Simulation summary

Task: estimate the PET-OMat-S (machine-learned potential) result for CaPdAuP2 [I-4m2].
Answer: minimum optical phonon frequency ω_min at the Γ point (imaginary modes negative) 41.88 cm⁻¹

Q: What does HSE06 give for CaWO4 [I41/a] (+1.12% [110]/[001] shear strain)?
A: The minimum optical phonon frequency ω_min at the Γ point (imaginary modes negative) is 84.69 cm⁻¹.

Q: What does PBEsol give for BaWF6 [Fm-3m] (ε_[001] = +2%, uniaxial)?
A: The minimum optical phonon frequency ω_min at the Γ point (imaginary modes negative) is 31.35 cm⁻¹.

Task: estimate the PBEsol result for Pd3Se2 [R32].
Answer: minimum optical phonon frequency ω_min at the Γ point (imaginary modes negative) 121.3 cm⁻¹

Task: estimate the PET-OMat-S (machine-learned potential) result for ScInSe2 [P63/mmc] (+1% equibiaxial strain in (0001)).
Answer: minimum optical phonon frequency ω_min at the Γ point (imaginary modes negative) 35.09 cm⁻¹

Task: estimate the SG4 result for YP5 [P21/m].
Answer: minimum optical phonon frequency ω_min at the Γ point (imaginary modes negative) 105.1 cm⁻¹

Q: What does MACE-MPA-0+D3(BJ) (machine-learned potential) give for BaCoAsO6 [P312] (cell parameters taken from BaRhAsO6)?
A: The minimum optical phonon frequency ω_min at the Γ point (imaginary modes negative) is 78.48 cm⁻¹.

Task: estimate the SevenNet-l3i5+D3(BJ) (machine-learned potential) result for Cd2Sn2As2BiSb [C2].
Answer: minimum optical phonon frequency ω_min at the Γ point (imaginary modes negative) 29.51 cm⁻¹

Q: What does PET-OMat-S (machine-learned potential) give for Ca2Au [Cmce] (ε_[100] = +1%, uniaxial)?
A: The minimum optical phonon frequency ω_min at the Γ point (imaginary modes negative) is 15.94 cm⁻¹.

Task: estimate the PBEsol result for Rb2AlH5 [P4/mmm].
Answer: minimum optical phonon frequency ω_min at the Γ point (imaginary modes negative) 71.60 cm⁻¹, mean clamped-ion dielectric constant 3.139, isotropically averaged refractive index n(λ → ∞) 1.772 and refractive index difference ne − no 0.131

Task: estimate the MACE-MPA-0 (machine-learned potential) result for K3NbO4 [I4/mmm].
Answer: minimum optical phonon frequency ω_min at the Γ point (imaginary modes negative) -470.8 cm⁻¹

Task: estimate the PET-MAD-S 1.6 (machine-learned potential) result for IrRhZnGa [F-43m].
Answer: minimum optical phonon frequency ω_min at the Γ point (imaginary modes negative) 160.6 cm⁻¹

Q: What does MACE-MPA-0 (machine-learned potential) give for CoNiPd [Imm2]?
A: The minimum optical phonon frequency ω_min at the Γ point (imaginary modes negative) is 137.2 cm⁻¹.

Task: estimate the r2SCAN result for Ga5As2Sb3 [R-3m] (on the lattice of In5As2Sb3) (remark: doubtful: this method may have relaxed the cell to another structure than the given one).
Answer: minimum optical phonon frequency ω_min at the Γ point (imaginary modes negative) -70.82 cm⁻¹

Task: estimate the PBEsol result for In3Al2GaSb6 [P31m] (+1.5% biaxial strain parallel to (0001), zero out-of-plane strain).
Answer: minimum optical phonon frequency ω_min at the Γ point (imaginary modes negative) 35.06 cm⁻¹

Q: What does PBEsol give for HgBiOS [C2]?
A: The minimum optical phonon frequency ω_min at the Γ point (imaginary modes negative) is 18.07 cm⁻¹, the mean clamped-ion dielectric constant is 10.29 and the isotropically averaged refractive index n(λ → ∞) is 3.208.

Q: What does r2SCAN give for Ca4Ni [Pm-3m]?
A: The minimum optical phonon frequency ω_min at the Γ point (imaginary modes negative) is 74.18 cm⁻¹.

Q: What does EAM (force field) give for MoFe4 [I4/m]?
A: The minimum optical phonon frequency ω_min at the Γ point (imaginary modes negative) is 171.3 cm⁻¹.

Q: What does PBEsol give for CuPN2 [I-42d] (ε_[001] = +2.4%, uniaxial)?
A: The minimum optical phonon frequency ω_min at the Γ point (imaginary modes negative) is 118.9 cm⁻¹ and the lattice contribution to the c-axis thermal conductivity at room temperature is 17.81 W/m·K.

Task: estimate the HSE06 result for AlPO4 [P21] (+1.2% biaxial strain in the (001) plane).
Answer: minimum optical phonon frequency ω_min at the Γ point (imaginary modes negative) 10.32 cm⁻¹

Task: estimate the PBEsol result for IrB [Cmcm].
Answer: minimum optical phonon frequency ω_min at the Γ point (imaginary modes negative) -175.9 cm⁻¹

Q: What does GFN1-xTB (tight binding) give for VN [P-62m]?
A: The minimum optical phonon frequency ω_min at the Γ point (imaginary modes negative) is 138.8 cm⁻¹.

Task: estimate the CHGNet 0.3.0 (machine-learned potential) result for GeCu2O4 [Fddd] (+1% equibiaxial strain in (110)).
Answer: minimum optical phonon frequency ω_min at the Γ point (imaginary modes negative) 67.94 cm⁻¹

Q: What does PBEsol give for Ca4GaP [P4/mmm]?
A: The minimum optical phonon frequency ω_min at the Γ point (imaginary modes negative) is 63.00 cm⁻¹.

Task: estimate the MACE-MPA-0+D3(BJ) (machine-learned potential) result for Cu2InAlTeSe3 [P1].
Answer: minimum optical phonon frequency ω_min at the Γ point (imaginary modes negative) 50.87 cm⁻¹

Task: estimate the HSE06 result for Ba2CuAgN [P4/mmm].
Answer: minimum optical phonon frequency ω_min at the Γ point (imaginary modes negative) 49.91 cm⁻¹

Q: What does PBEsol give for CdMg6S7 [R3m]?
A: The minimum optical phonon frequency ω_min at the Γ point (imaginary modes negative) is 30.32 cm⁻¹.

Q: What does HSE06 give for NaCdIrH6 [F-43m]?
A: The minimum optical phonon frequency ω_min at the Γ point (imaginary modes negative) is 65.66 cm⁻¹.

Q: What does r2SCAN give for InGa5NPAs4 [Pmm2]?
A: The minimum optical phonon frequency ω_min at the Γ point (imaginary modes negative) is 61.57 cm⁻¹.

Q: What does PBEsol give for M'-type GdTaO4 (+3% [010]/[100] shear strain)?
A: The minimum optical phonon frequency ω_min at the Γ point (imaginary modes negative) is 105.2 cm⁻¹.

Q: What does HSE06 give for ZrInZn2 [I-4m2]?
A: The minimum optical phonon frequency ω_min at the Γ point (imaginary modes negative) is 52.84 cm⁻¹.

Task: estimate the rVV10 result for HfZrTiSe6 [P312] (under 1 GPa).
Answer: minimum optical phonon frequency ω_min at the Γ point (imaginary modes negative) 59.04 cm⁻¹